Simulation summary

## CoBe3 (space group #221)
DFT (PBEsol) results
bulk modulus: 169 GPa

## In5B2AsSb6 (space group #160)
PET-OMAD-S (machine-learned potential) results
remark: without LO-TO splitting
highest zone-center phonon: 569 cm⁻¹

## Li4Ga3Si3O12Cl sodalite
r2SCAN meta-GGA results
largest Pockels coefficient: 0.73 pm/V
largest n3r: 2.93 pm/V
largest n3r over the permittivity along the field: 0.54 pm/V
refractive index: 1.586

## AuGe13Si17P (space group #1)
HSE06 hybrid DFT results
theoretical band gap: 0.00 eV

## Hf4Mn2In5 (space group #10)
r2SCAN meta-GGA results
resistivity times mean free path along worst axis: 39.1 ×10⁻¹⁶ Ω m²
spin polarisation of current: 11 %

## K8SnSb4 (space group #227)
r2SCAN+rVV10 results
mean phonon frequency (K): 101 cm-1
mean phonon frequency (Sn): 115 cm-1
mean phonon frequency (Sb): 83 cm-1

## HfFe2Al5 (space group #139)
r2SCAN meta-GGA results
magnetic moment: 0.56 μB per atom

## Ca2Pd3As3 (space group #71)
r2SCAN meta-GGA results
states at the Fermi level per eV per atom of its element (Ca 3d): 0.17
states at the Fermi level per eV per atom of its element (Pd 4d): 0.31
states at the Fermi level per eV per atom of its element (As 4s): 0.025
states at the Fermi level per eV per atom of its element (As 4p): 0.36

## Zr3Pd2NiAl3 (space group #189), [11-20] axis strained uniaxially by -0.5%
DFT (PBEsol) results
theoretical band gap: 0.00 eV

## Al(IO3)3 (space group #173)
HSE06 hybrid DFT results
theoretical band gap: 4.94 eV

## wurtzite GaN (space group P63mc), As on N's site next to F on N's site
HSE06 hybrid DFT results
net spin moment (charge +2): 0 μB
net spin moment (charge 0): 0 μB

## Pb4HgCl8 (space group #12)
r2SCAN+rVV10 results
energy above hull: 105 meV/atom
cohesive energy: 3.07 eV/atom
density: 5.36 g/cm³
formation energy with spin-orbit coupling: -1.144 eV/atom